DFT results

NaAuHPS₄ in P1, #1 by HSE06 -> conventional cell volume 200.7 Å³, number of formula units Z 1, volume per atom 25.09 Å³